Simulation summary

At the WC level, tetragonal ZnCuCd2O4 (P-42m, no. 111) (remark: doubtful: the run may have ended in a false, metastable or unconverged electronic or spin state) shows a magnetic moment of 0.00 μB/formula unit.